First-principles data

PtIrSc$_2$ in #123 by r²SCAN -> width of hyperbolic range 0.00 eV, mean interband ε2 from 800 to 2500 nm 30
Tl$_3$CdLi$_8$ in #8 by r²SCAN -> width of hyperbolic range 0.00 eV, mean interband ε2 from 800 to 2500 nm 26
Pt3Cu2Zn4 in C2/m by r²SCAN -> width of hyperbolic range 0.00 eV, mean interband ε2 from 800 to 2500 nm 34
Sn$_7$Cu$_2$Sr$_3$ in #65 by r²SCAN -> width of hyperbolic range 0.00 eV, mean interband ε2 from 800 to 2500 nm 50
GaYSi in #109 by r²SCAN -> width of hyperbolic range 0.00 eV, mean interband ε2 from 800 to 2500 nm 41
BiIn$_7$Mg$_4$ in #12 by r²SCAN -> width of hyperbolic range 0.00 eV, mean interband ε2 from 800 to 2500 nm 88
Sr2PdAu3Zn4 in P-4m2 by r²SCAN -> width of hyperbolic range 0.00 eV, mean interband ε2 from 800 to 2500 nm 41
AuHf$_4$C$_2$ in #63 by r²SCAN -> width of hyperbolic range 0.00 eV, mean interband ε2 from 800 to 2500 nm 29
Ga$_4$ZnPt$_3$Ca$_2$ in #115 by r²SCAN -> width of hyperbolic range 0.00 eV, mean interband ε2 from 800 to 2500 nm 44
InPt$_3$Mg$_2$La$_3$ in #38 by r²SCAN -> width of hyperbolic range 0.00 eV, mean interband ε2 from 800 to 2500 nm 38
Ga$_9$Rh$_2$Mg$_3$ in #71 by r²SCAN -> width of hyperbolic range 0.00 eV, mean interband ε2 from 800 to 2500 nm 39
Sn$_2$RhNi in #164 by r²SCAN -> width of hyperbolic range 0.00 eV, mean interband ε2 from 800 to 2500 nm 23